Computed values

We ran HSE06 hybrid DFT on the Mg_Hf–W_Hf complex in HfZrO4 (Pc) (an ordered alloy) (remark: the host may rearrange around Mg_Hf–W_Hf(+3); shallow levels aren't counted) and found that its highest stable q is 3 e.

When the B_Al–Ca_Al complex in AlN is calculated with HSE06 hybrid DFT (remark: shallow levels aren't counted), the highest stable q is 1 e and the min. stable charge state is -1 e.